Calculated properties

When W3MoTe8 [P-6m2] (uniaxial strain ∥ [11-20]: -1.2%) is calculated with rev-vdW-DF2, the harmonic mean of the directional hole effective masses is 0.525 m0, the E_strain is 1.520 meV per atom and the uniaxial normal stress (compression negative) is -1.583 GPa.

We ran mBJ+SOC on Pb4SSeTe2 [Pmm2] (+0.8% (010) biaxial strain) and found that its harmonic mean of the directional hole effective masses is 0.097 m0.

When Pb2ZrSnO6 [Pmm2] is calculated with GGA-PBE (remark: doubtful), the harmonic mean of the directional hole effective masses is 1.764 m0.

When zinc telluride (ZnTe) (-1.5% (110) biaxial strain) is calculated with GGA-PBE, the harmonic mean of the directional hole effective masses is 0.207 m0. In experiments on unstrained ZnTe (F-43m), the hole mass is 0.68 m_e.

We ran GGA-PBEsol on Hf2ZrSiO8 [I-4m2] (+1.5% biaxial strain in the (001) plane, other dimensions held) (remark: doubtful) and found that its harmonic mean of the directional hole effective masses is 4.004 m0.

We ran r2SCAN meta-GGA on TaVO5 [P21/m] (at a pressure of 4.5 GPa) and found that its harmonic mean of the directional hole effective masses is 2.425 m0.

We ran GGA-PBEsol on Cu2O [Pn-3m] (at 8 GPa) and found that its harmonic mean of the directional hole effective masses is 0.270 m0, its C11 is 170.9 GPa, its C12 is 163.9 GPa and its C44 is -5.03 GPa. In the lab, Cu2O (Pn-3m) at ambient pressure shows a hole mass of 0.58 m_e (cyclotron resonance), a C11 of 116.5 GPa (pulse-echo) and a C44 of 12.1 GPa (pulse-echo). In the lab, Cu2O (cuprite, Pn-3m) at ambient pressure shows a C12 of 108.6 GPa (293 K).

We ran GGA-PBE on ZrSiC2 [R3m] and found that its harmonic mean of the directional hole effective masses is 0.757 m0.

We ran GGA-PBE on CuBr [P63mc] (on the lattice of CuCl) and found that its harmonic mean of the directional hole effective masses is 0.513 m0. When unstrained CuBr (F-43m) is measured, the hole mass is 1.4 m_e (from emission band temperature shift, exciton-electron collision emission).

When cubic boron phosphide (-4.5% (111) biaxial strain, out-of-plane dimension fixed) is calculated with PBEsol+D3(BJ), the harmonic mean of the directional hole effective masses is 0.280 m0, the E_strain is 76.28 meV per atom and the ⟨σ∥⟩ (tension positive) is -26.23 GPa.

We ran GGA-PBE on 3C-silicon carbide (-3% [001] uniaxial strain, lateral dimensions fixed) and found that its harmonic mean of the directional hole effective masses is 0.496 m0, its E_strain is 11.43 meV per atom and its uniaxial normal stress (compression negative) is -11.76 GPa. Measurements on unstrained SiC (3C, F-43m) find a hole mass of 0.45 m_e.

We ran r2SCAN+D3(BJ) on niobium oxytrichloride (NbOCl3) [P42/mnm] (at a pressure of 3 GPa) and found that its harmonic mean of the directional hole effective masses is 1.327 m0.

We ran GGA-PBE on Ba2ZrPbO6 [Fm-3m] (+0.75% (111) biaxial strain) and found that its harmonic mean of the directional hole effective masses is 1.280 m0.

We ran GGA-PBEsol on half-Heusler ZrCoSb [F-43m] and found that its harmonic mean of the directional hole effective masses is 1.225 m0, its isotropic shear modulus μ (Hill approximation) is 84.89 GPa, its isotropic Young's modulus in the Voigt–Reuss–Hill (VRH) scheme is 214.2 GPa, its C11 is 293.4 GPa and its C12 is 78.01 GPa. Measurements on ZrCoSb (F-43m) find a Young's modulus of 207 GPa (half-Heusler, polycrystal, PEM).

We ran GGA-PBE on BiNbO4 [Cmmm] and found that its harmonic mean of the directional hole effective masses is 0.360 m0.

We ran GGA-PBEsol on cubic thallium(I) iodide [Pm-3m] (remark: doubtful) and found that its harmonic mean of the directional hole effective masses is 0.501 m0.

We ran GGA-PBEsol on zinc silicon nitride (ZnSiN2) [P3m1] (-1% (0001) biaxial strain) and found that its harmonic mean of the directional hole effective masses is 0.655 m0, its isotropic shear modulus μ (Hill approximation) is 96.99 GPa, its isotropic Young's modulus in the Voigt–Reuss–Hill (VRH) scheme is 249.9 GPa, its C11 is 339.0 GPa and its C12 is 136.9 GPa.

When potassium lanthanum sulfide (KLaS2) [R-3m] (at a pressure of 3 GPa) is calculated with GGA-PBEsol, the harmonic mean of the directional hole effective masses is 0.722 m0.

We ran r2SCAN meta-GGA on aluminum arsenide (AlAs) (+1.6% (111) biaxial strain) and found that its harmonic mean of the directional hole effective masses is 0.262 m0, its E_strain is 6.146 meV per atom and its ⟨σ∥⟩ (tension positive) is 2.635 GPa.

We ran GGA-PBE on B4PN3 [Cm] and found that its harmonic mean of the directional hole effective masses is 0.349 m0.

When Sn2SiGeO8 [Pm] is calculated with GGA-PBE, the harmonic mean of the directional hole effective masses is 1.611 m0, the isotropic shear modulus μ (Hill approximation) is 105.3 GPa, the isotropic Young's modulus in the Voigt–Reuss–Hill (VRH) scheme is 268.5 GPa, the maximum zone-centre vibrational frequency of the computational cell is 805.6 cm^-1 and the ΔE_mix vs. Pmn21 SnSiO4 and Pmn21 SnGeO4 is 3.202 meV per atom.

When Mg3SbAs [C2/m] is calculated with DFT-LDA, the harmonic mean of the directional hole effective masses is 0.168 m0.

We ran GGA-PBE on zinc-blende cadmium sulphide and found that its harmonic mean of the directional hole effective masses is 0.288 m0. When CdS (P63mc) is measured, the hole mass is 0.8 m_e (density-of-states).

When calcite calcium carbonate is calculated with AM05, the harmonic mean of the directional hole effective masses is 2.458 m0.